{"formula": "Cu₆Zn₃As₄S₁₂", "sg": "R3", "case": "praseodymium substituting for copper, Wyckoff position 9b at (0.05, 0.17, 0.68), most favourable chemical potential limit for the defect", "xc": "r2SCAN with HSE06 band edges", "remark": "further charges may be stable", "E_form (EF at midgap) [eV]": 2.58}
{"formula": "ordered AlSb₀.₅As₀.₅", "sg": "P-4m2", "case": "silicon substituting for aluminum, at the allowed chemical potentials that minimize its formation energy", "xc": "r2SCAN+rVV10 with HSE06 band edges", "E_form (EF at midgap) [eV]": 0.74}